First-principles data

At the HSE06 level, a (10-10)-oriented hexagonal MgCuP surface [#189] (16.3 Å thick) (remark: doubtful: it includes the strain energy of another functional's geometry) shows an E_surf of 1.08 J/m². At the r²SCAN level, a (110)-oriented orthorhombic Th3In5 surface [#63] (In-terminated, with Th beneath) shows an E_surf of 1.11 J/m². At the r²SCAN level, the (001) surface of Ba4Zr2Nb10O17F2 [I4/mmm] shows an E_surf of 0.12 J/m². At the HSE06 level, a (11-20)-oriented hexagonal Ti2PtAgAl2 surface [#187] (8.8 Å thick) (remark: doubtful: it includes the strain energy of another functional's geometry) shows an E_surf of 1.77 J/m².